DFT results

Ta4Ni3PtB4 [Pm, no. 6] | r²SCAN | magnetic moment: 0.00 μB/formula unit
Sr5Co2Fe2O11 [C2/m, no. 12] | r2SCAN+U | magnetic moment per formula unit: 0.00 μB
K3SiCl6 [C2/m, no. 12] | r2SCAN+rVV10 | net magnetic moment: 0.00 μB per formula unit
Th3Sb2Te [P4/mmm, no. 123] | r²SCAN | magnetic moment: 0.54 μB per formula unit